Task: estimate the r2SCAN+rVV10 result for Mn₂Sb₄Zn₃ (space group Pm) (remark: the magnetic order is undecided).
Answer: total magnetic moment per atom 0.85 μ_B/atom

Task: estimate the r²SCAN result for GdK₃O₈P₂ (space group P2₁/m).
Answer: ω_max 1123 cm-1, frequency of the highest longitudinal optical (LO) mode at the Γ point 1123 cm-1, mean phonon frequency 404 cm-1, Debye temperature from the first moment of the phonon density of states 774 K, largest gap in the vibrational density of states (VDOS) 322 cm-1 and energy of zero-point lattice vibrations 75.1 meV atom⁻¹

Q: What does r²SCAN give for V6Mo5Cr (space group Cmmm)?
A: The ωp is 4.63 eV, the RMS Fermi velocity is 4.36 ×10⁵ m/s, the ρλ is 11.0 ×10⁻¹⁶ Ω m², the minimum plasma energy ħω_p is 4.25 eV, the highest plasma frequency ωp in any direction is 5.16 eV and the product of resistivity and electron mean free path along the most favourable axis is 9.24 ×10⁻¹⁶ Ω m².

Q: What does HSE06 give for ordered Ba₀.₅Sr₀.₅Te (112̄0) (space group R3m) (t_film = 4.7 Å)?
A: The specific surface energy is 0.44 J/m2.

Q: What does r²SCAN give for potassium pyrosulfate (K₂S₂O₇) (space group C2/c) (remark: without LO-TO splitting)?
A: The highest Γ-point phonon frequency is 1290 cm-1.

Q: What does r²SCAN give for the 121Sb Mössbauer spectrum of Sr2Pt4GeSb3 (space group P-4m2)?
A: The mean isomer shift δ with respect to InSb is 1.39 mm/s.

Task: estimate the r2SCAN+rVV10 result for C₇H₅N₅ (space group P2₁/m).
Answer: 2p orbital population per C atom (occupied states) 2.6, centre of gravity of the occupied C 2p states with respect to the top of the valence band -4.98 eV, 1s orbital population per H atom (occupied states) 0.7, centre of gravity of the occupied H 1s states with respect to the top of the valence band -5.23 eV, 2p orbital population per N atom (occupied states) 3.5 and centre of gravity of the occupied N 2p states with respect to the top of the valence band -3.63 eV

Task: estimate the r²SCAN result for Ba2Ni3Ge2 (space group Pmma).
Answer: resistivity–mean free path product along the worst axis 78.8 ×10⁻¹⁶ Ω m²

Q: What does vdW-DF3-opt1 give for ordered Ti₀.₂₅Zr₀.₇₅ (space group P4/mmm) (constrained to the TiTa₃ lattice)?
A: The density of states within about 0.2 eV of the Fermi energy is 1.230 states/eV per atom and the average vF is 4.047 10⁵ m/s.

Task: estimate the r2SCAN+U result for Cu₃Ni₄O₁₂Zr (space group Im3̄).
Answer: unscreened free-carrier plasma energy ħω_p 1.67 eV, solar absorptance of an opaque sample 62 %, luminous transmittance of a 10 nm thick film 64 % and avg. Im ε_inter for λ from 800 to 2500 nm 13

Task: estimate the r²SCAN result for Na2CuPt2O6 (space group C2/m).
Answer: energy above the convex hull 0.0 meV atom⁻¹, cohesive energy 4.18 eV/atom, calculated density 7.50 g cm⁻³ and formation energy per atom including spin-orbit coupling -1.065 eV/atom

Q: What does r²SCAN give for LaNi₂ScSi₂ (space group P3̄m1)?
A: The calculated density is 5.64 g cm⁻³, the decomposition energy ΔEd (compound minus competing phases) is -5 meV atom⁻¹, the cohesive energy is 5.27 eV/atom and the electronic density of states at the Fermi level N(EF) is 0.41 per eV per atom.

Task: estimate the PBEsol+DMFT at 600 K with J = 0.1 eV result for cubic perovskite BaMoO₃ (j: 0.1, double counting: following, bands: pbesol, kelvin: 600).
Answer: relative DMFT spectral weight of the magnetic ions at the poorer gap edge (taken as 0 for no gap or a gap set by a wide band) 0.00 %

Task: estimate the r²SCAN result for Ag₂CdS₃SeSi (110) (space group Cm) (outermost layer a half layer of Cd, subsurface S, from the bulk band edges).
Answer: CBM depth below vacuum 4.44 eV

Q: What does r²SCAN give for F₆RaV (space group R3̄m)?
A: The calculated density is 5.470 g cm⁻³, the mean nearest-neighbour distance is 1.975 angstrom, the unit cell dimension a is 7.524 angstrom, the c lattice constant is 7.262 angstrom and the V-site bond length averaged over the 6 nearest neighbours is 1.851 angstrom.

Q: What does r²SCAN give for orthorhombic cesium lead bromide (ε = +1.6% along [001], all other strain components zero)?
A: The lowest zone-center optical phonon frequency (negative if imaginary) is 18.15 cm-1, the mean high-frequency relative permittivity is 3.586 and the polarization-averaged long-wavelength refractive index is 1.894.